Calculations on TiSn₂S₆ (C2/m, no. 12) with r2SCAN+D3(BJ) yield a volume of the unit cell (Z = 2) of 395.2 Å³. With PBEsol, we obtain for Ni3Au (C2/m) a volume of the unit cell (8 atoms) of 97.29 Å³ and a volume per atom of 12.16 Å³. With r2SCAN+D3(BJ), we obtain for WMoSe₄ (C2/m, no. 12) a volume of the unit cell of 492.2 Å³ and a number of formula units Z of 4. With r2SCAN, we obtain for YCo2Ni3P3 (Cmcm) a volume of the unit cell of 457.9 Å³, a number of formula units Z of 4 and a volume per atom of 12.72 Å³.